First-principles data

InAlTe2 in P63mc
functional: r²SCAN+rVV10
magnetic moment: 0.00 μB/formula unit

S7SeV2W2 in Pm, monoclinic
functional: r²SCAN+rVV10
remark: another spin order may be lower
magnetic moment: 1.84 μB/formula unit

CaRu2Ni3 in P6/mmm
functional: DFT-LDA
remark: another spin order may be lower
magnetic moment: 1.58 μB/formula unit

Br5CeLa2Te2 in I4/mmm, tetragonal
functional: r²SCAN+U
remark: the magnetic order is undecided
magnetic moment: 1.0 μB/formula unit